First-principles data

Compound, Theory, Remark, Electronic dielectric constant, Static dielectric constant
amorphous Si45Al32P23 oxide, r2SCAN+rVV10, a learned potential made the glass, 2.23, 4.36
60Al2O3·34La2O3·6Ta2O5 glass, r2SCAN+rVV10, a learned potential made the glass, 3.41, 14.7